First-principles data

We ran DFT-r2SCAN on ordered AlSb0.125As0.875 [F-43m] and found that its Fröhlich-model mass m* of valence-band holes is 0.52 m_0 and its electron Fröhlich mass is 0.27 m_0.
When BiRuS [P2_1/c] is calculated with DFT-r2SCAN, the Fröhlich-model mass m* of valence-band holes is 0.71 m_0 and the electron Fröhlich mass is 0.66 m_0.